Simulation summary

crystal	space group	method	result
C13H18N2O3	P21	r²SCAN+rVV10	volume of the unit cell 633.6 Å³; number of formula units Z 2
chalcopyrite AIS	-	GGA-PBEsol	volume of the unit cell 381.6 Å³; number of formula units Z 4; volume per atom 23.85 Å³
As1 Cl1 Cu1 Ga1	R3m	PBE+D3(BJ)	volume of the unit cell (hexagonal axes, Z = 3) 279.6 Å³; volume per atom 23.30 Å³
Ga1 O1 Sc2 Y1	P4/mmm	GGA-PBEsol	volume of the unit cell 86.78 Å³; number of formula units Z 1
Cl4 I2 Rb2 Sn1	I4/mmm	r²SCAN	volume of the unit cell (18 atoms) 625.0 Å³; volume per atom 34.72 Å³
delta3-molybdenum mononitride	-	GGA-PBE	volume of the unit cell 162.9 Å³; number of atoms in the cell 16
FeRuSi	Pnma	GGA-PBEsol	volume of the unit cell (Z = 4) 140.8 Å³; volume per atom 11.73 Å³
Cu1 La1 Ru1 Y1	F-43m	GGA-PBEsol	volume of the unit cell 332.5 Å³; number of formula units Z 4
C7H7IN2O	P-1	rVV10	volume of the unit cell 410.9 Å³; number of formula units Z 2
C18H10Cl2P2	P2_1/c	HSE06+D3	volume of the unit cell (Z = 2) 792.9 Å³
As1 H3 Mn1 O6	P6_3	r²SCAN+rVV10	volume of the unit cell 192.7 Å³; number of atoms in the cell 22
S1 Se1 Sn2	R-3m	GGA-PBEsol	volume of the unit cell (hexagonal axes) 599.3 Å³; number of formula units Z 6